compound; symmetry; observed; functional; result
NiRhPd; Pmm2; -; r²SCAN; "hull distance 62 meV per atom; energy of cohesion 4.68 eV per atom; density of states at the Fermi energy 1.16 per eV per atom; bare Sommerfeld coefficient 8.22 mJ/(mol K²); mass per unit volume 11.15 g cm⁻³"
Cs8At3Cl4; C2/m; -; r2SCAN+rVV10; "hull distance 98 meV per atom; density of states at the Fermi energy 0.05 per eV per atom; bare Sommerfeld coefficient 2.0 mJ/(mol K²); mass per unit volume 3.74 g cm⁻³; energy of formation including the spin-orbit interaction -1.753 eV per atom"
Sn3Sb; Imm2; -; r2SCAN+rVV10; "hull distance 88 meV per atom; energy of cohesion 3.22 eV per atom; density of states at the Fermi energy 0.42 per eV per atom; bare Sommerfeld coefficient 3.92 mJ/(mol K²); mass per unit volume 7.16 g cm⁻³; energy of formation including the spin-orbit interaction 0.084 eV per atom"
monoclinic Ir₃Bi₂S₂; C2/m; -; r²SCAN; "hull distance 126 meV per atom; energy of cohesion 4.72 eV per atom; density of states at the Fermi energy 0.34 per eV per atom; bare Sommerfeld coefficient 5.53 mJ/(mol K²); mass per unit volume 11.98 g cm⁻³; energy of formation including the spin-orbit interaction -0.101 eV per atom"
monoclinic Ir₂InSi; P2/m; -; r²SCAN; "hull distance 101 meV per atom; energy of cohesion 5.76 eV per atom; density of states at the Fermi energy 0.19 per eV per atom; bare Sommerfeld coefficient 1.76 mJ/(mol K²); mass per unit volume 14.37 g cm⁻³; energy of formation including the spin-orbit interaction -0.402 eV per atom"
orthorhombic CoGa₂IrO₈; Cmmm; -; r2SCAN+U; "hull distance 84 meV per atom; density of states at the Fermi energy 0.26 per eV per atom; bare Sommerfeld coefficient 7.4 mJ/(mol K²); mass per unit volume 7.27 g cm⁻³; energy of formation including the spin-orbit interaction -1.362 eV per atom"
hexagonal Sc₄AlC₂Sb; P-6m2; -; r²SCAN; "hull distance 104 meV per atom; energy of cohesion 5.38 eV per atom; density of states at the Fermi energy 0.27 per eV per atom; bare Sommerfeld coefficient 5.12 mJ/(mol K²); mass per unit volume 4.10 g cm⁻³; energy of formation including the spin-orbit interaction -0.697 eV per atom"
tetragonal Tl₃Cu₂Br₂Cl₅; I4/mmm; -; r2SCAN+rVV10; "hull distance 6 meV per atom; energy of cohesion 3.00 eV per atom; density of states at the Fermi energy 0.20 per eV per atom; bare Sommerfeld coefficient 5.6 mJ/(mol K²); mass per unit volume 6.03 g cm⁻³; energy of formation including the spin-orbit interaction -0.883 eV per atom"
orthorhombic BaAg₃Al₂; Cmcm; -; r²SCAN; "hull distance 0.0 meV per atom; energy of cohesion 3.26 eV per atom; density of states at the Fermi energy 0.45 per eV per atom; bare Sommerfeld coefficient 6.30 mJ/(mol K²); mass per unit volume 6.36 g cm⁻³"
rocksalt cerium monoxide (CeO); -; density = 7.9 g/cm³; r2SCAN+U; "hull distance 0.0 meV per atom; density of states at the Fermi energy 0.47 per eV per atom; bare Sommerfeld coefficient 2.20 mJ/(mol K²); mass per unit volume 7.99 g cm⁻³"
monoclinic Zr₂Pt₂Ga; C2/c; -; r²SCAN; "hull distance 112 meV per atom; energy of cohesion 6.13 eV per atom; density of states at the Fermi energy 0.85 per eV per atom; bare Sommerfeld coefficient 9.95 mJ/(mol K²); mass per unit volume 11.88 g cm⁻³; energy of formation including the spin-orbit interaction -1.010 eV per atom"
tetragonal Zr₂PdAu₃; P4mm; -; r²SCAN; "hull distance 0.0 meV per atom; energy of cohesion 5.02 eV per atom; density of states at the Fermi energy 0.34 per eV per atom; bare Sommerfeld coefficient 4.86 mJ/(mol K²); mass per unit volume 13.29 g cm⁻³; energy of formation including the spin-orbit interaction -0.755 eV per atom"
RbAg2AsCl8; P-1; -; r2SCAN+rVV10; "hull distance 96 meV per atom; energy of cohesion 2.65 eV per atom; density of states at the Fermi energy 0.13 per eV per atom; bare Sommerfeld coefficient 3.7 mJ/(mol K²); mass per unit volume 3.60 g cm⁻³"
trigonal V₂W₄Mo₃; P-3m1; -; r²SCAN; "hull distance 17 meV per atom; energy of cohesion 6.54 eV per atom; density of states at the Fermi energy 0.44 per eV per atom; bare Sommerfeld coefficient 9.27 mJ/(mol K²); mass per unit volume 13.68 g cm⁻³; energy of formation including the spin-orbit interaction -0.073 eV per atom"
hexagonal Sc₃RhIn₃Ge₂; P-62m; -; r²SCAN; "hull distance 35 meV per atom; energy of cohesion 4.30 eV per atom; density of states at the Fermi energy 0.31 per eV per atom; bare Sommerfeld coefficient 6.57 mJ/(mol K²); mass per unit volume 6.78 g cm⁻³"
La2GeSi; Amm2; -; r²SCAN; "hull distance 25 meV per atom; energy of cohesion 4.96 eV per atom; density of states at the Fermi energy 0.50 per eV per atom; bare Sommerfeld coefficient 4.72 mJ/(mol K²); mass per unit volume 5.94 g cm⁻³"
Nb3Ga2N; P4132; -; r²SCAN; "hull distance 0.0 meV per atom; energy of cohesion 5.70 eV per atom; density of states at the Fermi energy 0.34 per eV per atom; bare Sommerfeld coefficient 4.74 mJ/(mol K²); mass per unit volume 8.36 g cm⁻³"
orthorhombic GdSe₂S; Cmcm; -; r2SCAN+rVV10; "hull distance 0.0 meV per atom; energy of cohesion 4.66 eV per atom; density of states at the Fermi energy 0.16 per eV per atom; bare Sommerfeld coefficient 1.52 mJ/(mol K²); mass per unit volume 6.49 g cm⁻³"
monoclinic Hf₂VTe₄; C2/m; -; r2SCAN+rVV10; "hull distance 6 meV per atom; energy of cohesion 4.88 eV per atom; density of states at the Fermi energy 0.37 per eV per atom; bare Sommerfeld coefficient 6.02 mJ/(mol K²); mass per unit volume 8.50 g cm⁻³; energy of formation including the spin-orbit interaction -0.825 eV per atom"
ScMoRh6; P4/mmm; -; r²SCAN; "hull distance 0.0 meV per atom; energy of cohesion 5.77 eV per atom; density of states at the Fermi energy 0.55 per eV per atom; bare Sommerfeld coefficient 10.40 mJ/(mol K²); mass per unit volume 10.96 g cm⁻³"
trigonal NpAm₂O₆; P-3m1; -; r2SCAN+U; "hull distance 7 meV per atom; density of states at the Fermi energy 0.58 per eV per atom; bare Sommerfeld coefficient 12.24 mJ/(mol K²); mass per unit volume 11.53 g cm⁻³; electronic density of states N(EF) with SO coupling 0.67 per eV per atom"
tetragonal Zr₄GeAs; P4/mcc; -; r²SCAN; "hull distance 17 meV per atom; energy of cohesion 5.83 eV per atom; density of states at the Fermi energy 0.33 per eV per atom; bare Sommerfeld coefficient 4.74 mJ/(mol K²); mass per unit volume 7.13 g cm⁻³"
orthorhombic Ti₂Rh₃Ir₃; Pmmm; -; r²SCAN; "hull distance 1 meV per atom; energy of cohesion 6.61 eV per atom; density of states at the Fermi energy 0.70 per eV per atom; bare Sommerfeld coefficient 13.20 mJ/(mol K²); mass per unit volume 14.44 g cm⁻³; energy of formation including the spin-orbit interaction -0.731 eV per atom"
hexagonal cesium graphite (CsC₈); P6/mmm; CsC8 (phase not stated): Sommerfeld coefficient = 5.67 mJ/(mol K²) (low-temperature specific heat); r²SCAN; "hull distance 0.0 meV per atom; energy of cohesion 6.92 eV per atom; density of states at the Fermi energy 0.21 per eV per atom; bare Sommerfeld coefficient 4.50 mJ/(mol K²); mass per unit volume 2.96 g cm⁻³"